Simulation summary

When a film of trigonal TiTe2(0001) on cubic ScPtSb(110) is calculated with r²SCAN+rVV10 with HSE06 band edges (remark: this method failed a lab check: a barrier's change between two metals on one substrate), the electron barrier is 0.94 eV and the hole barrier is -0.17 eV.